Computed values

RPA+ on HSE06's orbitals gives Au migration by the interstitial mechanism in GaN (wurtzite, charge +1) (remark: this method missed its lab check) a ΔEm for migration in the (0 0 1) plane of 1.10 eV.
CCSD(T) embedded in RPA+ predicts that interstitial nickel diffusion in Ga2O3 (β-phase, charge state +1, unpaired electrons: 1) (remark: The program warned of embedding_open_shell_cut; this method missed its lab check) has an E_mig for diffusion along [0 1 0] of 0.11 eV.
r²SCAN predicts that interstitial cobalt diffusion in ZnS (zinc-blende, charge state +1, unpaired electrons: 2) (remark: this method missed its lab check) has an activation energy for 3D migration of 0.59 eV.